DFT results

Crystal & Symmetry & Method & Result \\
\hline
Ni3Bi2 & Ibam & r2SCAN & energy above hull 110 meV/atom; cohesive energy 3.59 eV/atom; states at Fermi level 0.89 per eV per atom; unenhanced Sommerfeld coefficient 10.45 mJ/(mol K²); density 10.05 g/cm³; formation energy with spin-orbit coupling 0.149 eV/atom \\
ScPd6In5 & Cmmm & r2SCAN & energy above hull 4 meV/atom; cohesive energy 4.06 eV/atom; states at Fermi level 0.33 per eV per atom; unenhanced Sommerfeld coefficient 9.4 mJ/(mol K²); density 9.98 g/cm³ \\
Mn$_{2}$CoSb & #44 & r2SCAN & isochoric heat capacity (50 K) 32.8 J/(mol K); isochoric heat capacity (100 K) 68.8 J/(mol K); isochoric heat capacity (200 K) 90.0 J/(mol K); isochoric heat capacity (298 K) 95.2 J/(mol K); isochoric heat capacity (600 K) 98.4 J/(mol K); isochoric heat capacity (1000 K) 99.2 J/(mol K) \\
AgInTeSe & #24 & r2SCAN+rVV10 & isochoric heat capacity (50 K) 49.6 J/(mol K); isochoric heat capacity (100 K) 78.0 J/(mol K); isochoric heat capacity (200 K) 93.2 J/(mol K); isochoric heat capacity (298 K) 96.8 J/(mol K); isochoric heat capacity (600 K) 99.2 J/(mol K); isochoric heat capacity (1000 K) 99.6 J/(mol K) \\
YCuAuGa$_{2}$ & #129 & r2SCAN & energy above hull 38 meV/atom; cohesive energy 4.00 eV/atom; states at Fermi level 0.43 per eV per atom; unenhanced Sommerfeld coefficient 5.00 mJ/(mol K²); density 9.00 g/cm³; formation energy with spin-orbit coupling -0.583 eV/atom \\
antiperovskite Y$_{3}$InC & - & PET-OMAD-S (machine-learned potential) & lowest optical phonon at the zone centre (negative if imaginary) 102.8 cm⁻¹; mean linear thermal expansion coefficient at 300 K 6.742 10⁻⁶/K; mean Grüneisen parameter at 300 K 0.958; heat capacity at constant pressure at 300 K 115.50 J/(mol K); entropy at 298.15 K 173.65 J/(mol K) \\
iron tetrafluoride (FeF4) & #14 & r2SCAN+U+rVV10 & isochoric heat capacity (50 K) 19.0 J/(mol K); isochoric heat capacity (100 K) 48.0 J/(mol K); isochoric heat capacity (200 K) 83.5 J/(mol K); isochoric heat capacity (298 K) 100.0 J/(mol K); isochoric heat capacity (600 K) 117.0 J/(mol K); isochoric heat capacity (1000 K) 122.0 J/(mol K) \\
MgSiS$_{3}$ & #11 & r2SCAN+rVV10 & isochoric heat capacity (50 K) 20.0 J/(mol K); isochoric heat capacity (100 K) 52.5 J/(mol K); isochoric heat capacity (200 K) 90.0 J/(mol K); isochoric heat capacity (298 K) 105.5 J/(mol K); isochoric heat capacity (600 K) 119.0 J/(mol K); isochoric heat capacity (1000 K) 122.5 J/(mol K) \\